CuNaBr<sub>4</sub> (space group #14) / r2SCAN+rVV10 / volume: 26.7 Å³ per atom